- Ti4Pd2Zn5 in P2/m: r²SCAN normalized volume derivative of the magnetic moment, (V/M)(dM/dV) 1.04, bulk modulus 119 GPa
- Ba2LaHfO6 in C2/m: r²SCAN normalized volume derivative of the magnetic moment, (V/M)(dM/dV) 0.44, bulk modulus 106 GPa
- MgNiW2O8 in P1: r2SCAN+U normalized volume derivative of the magnetic moment, (V/M)(dM/dV) 0.02, bulk modulus 126 GPa
- YCo12B6 in R-3m: r²SCAN normalized volume derivative of the magnetic moment, (V/M)(dM/dV) 1.72, bulk modulus 219 GPa